[HSE] Cu2Mg2Ba3Sb4 [P-3m1]: theoretical minimum vertical gap between the valence and conduction bands = 1.19 eV, theoretical band gap including spin-orbit coupling = 0.55 eV, theoretical min. direct gap (incl. SOC) = 1.02 eV
[HSE] AlNiLa [C2/m], strained +2.25% in shear between [010] and [100]: theoretical VBM–CBM gap = 0.00 eV [expt.: unstrained AlNiLa (phase not stated): band gap = 0 eV (a metal, no gap)]
[r²SCAN] MoMnGaC [P-6m2]: molybdenum 4d density of states at the Fermi energy per eV per molybdenum atom = 0.94, manganese 3d density of states at the Fermi energy per eV per manganese atom = 0.83, gallium 4s density of states at the Fermi energy per eV per gallium atom = 0.064, gallium 4p density of states at the Fermi energy per eV per gallium atom = 0.14, carbon 2p density of states at the Fermi energy per eV per carbon atom = 0.11
[r²SCAN] Li3PmBi2S6 [C2/m]: conduction-band density-of-states effective mass = 1.2 mₑ, effective density of states in the conduction band at 300 K = 3.1e+19 cm^-3, E_CB2 − E_CB1 = 0.53 eV, mh* = 0.52 mₑ, mh* (DOS) = 0.71 mₑ, hole effective density of states (Nv) at 300 K = 1.5e+19 cm^-3
[HSE] MnZn2AgSe4 [I-42m]: theoretical VBM–CBM gap = 0.00 eV
[r²SCAN] Sn3Rh6CaSi [P-6m2]: energy width ΔE of the hyperbolic window = 0.00 eV, average interband ε₂ between 800 and 2500 nm = 37
[r²SCAN] ZrNiAl-type RuScSi: wavelength of the dip in reflectivity = 520 nm, reflectivity at the bottom of the spectral dip = 47 %
[r²SCAN] AlCaSr [P4/nmm], using the SrCaZn cell parameters (remark: without LO-TO splitting): top zone-centre optical mode = 215 cm⁻¹
[r²SCAN] In3PdNa4O8 [C2/m]: maximum local spin magnetic moment μ_spin within a sphere = 0.53 μB
[r²SCAN + spin-orbit coupling] CdMg2P2 [P3m1]: VB spin splitting = 12 meV, spin-splitting coefficient αVB = 0.18 eV Å, spin-splitting energy ΔE (CB) = 6 meV
[a fit to the RPA's screening (on r²SCAN's bands)] AuNdS2 [R-3m]: range-separation parameter μ = 1.20 Å⁻¹
[r²SCAN+rVV10] Y2EuTe4 [P2/m]: ΔHf = -1.76 eV atom⁻¹
[r²SCAN] ZrSiO4 [I41/amd], Mo migration by the interstitial mechanism, zircon-type, charge +6: [0 0 1] migration barrier = 1.39 eV, upper bound on the 3D migration barrier = 3.39 eV
[HSE] Cd2BeS3 [I-4m2]: theoretical VBM–CBM gap = 2.72 eV
[HSE] SiB2S [I-42d]: theoretical VBM–CBM gap = 1.91 eV
[r²SCAN+rVV10] TbCeNa2Se4 [P2/m]: shortest Tb–Se bond length = 2.88 Å, shortest Ce–Se bond length = 2.96 Å, shortest Na–Se bond length = 2.99 Å
[r²SCAN+rVV10] Fm-3m NbN(100) on P63mc AlN(10-10): minimum atom–atom distance between film and substrate = 2.23 Å, dipole potential step across the interface = -0.579 eV
[r²SCAN + spin-orbit coupling] L12 SnPd3 [Pm-3m], hole carriers (remark: The undoped crystal's own electrons and holes change the coefficient by 10 μV/K or more up to 10²¹ per cm³ at 300 K, up to 10²¹ at 600 K and up to 10²¹ at 900 K, and the second set's often at heavier doping and lower temperature too. Those values hang on the overlap, and on giving electrons and holes the same relaxation time): S (900 K, doping 1e+18 cm⁻³) = 61 uV/K, S (900 K, doping 1e+19 cm⁻³) = 61 uV/K, S (900 K, doping 1e+20 cm⁻³) = 64 uV/K, S (900 K, doping 1e+21 cm⁻³) = 75 uV/K
[r²SCAN+rVV10] RhIn7As8S32 [I-4]: volumetric mass density = 3.50 g cm⁻³, energy above the lowest-energy combination of other phases = 129 meV atom⁻¹, crystal binding energy relative to isolated atoms = 3.33 eV atom⁻¹
[HSE] 14H-SiC(10-10), terminated by SiC (out of Si5C5), with Si3C3 (out of Si5C5) and Si4C4 beneath, from the bulk band edges: surface IP = 6.22 eV [expt.: SiC (cubic, F-43m): surface ionisation energy = 7 eV (photoemission threshold)]
[r²SCAN shifted to the HSE06 gap] RbVO8P2 [P21/c]: refractive index n for 589 nm light polarised at 21° to the c axis = 1.76, refractive index nb at 589 nm = 1.81, RI at 589 nm (vibration direction 22° from a) = 1.86
[r²SCAN] BiRuS [P21/c]: average net Bader charge per Bi atom = 0.47 e, average net Bader charge per Ru atom = 0.15 e, average net Bader charge per S atom = -0.62 e
[HSE] MnLiNaSe3 [P21/m]: theoretical bandgap Eg for a single spin orientation = 2.19 eV
[r²SCAN] NdN(100) [Fm-3m], NdN-terminated, with NdN beneath, from the bulk band edges (remark: 4f levels left out): surface IP = 3.16 eV